Crystal, Theory, Volume of the conventional unit cell [Å³], Number of atoms in the cell
half-Heusler HfCoBi, r2SCAN, 232.7, 12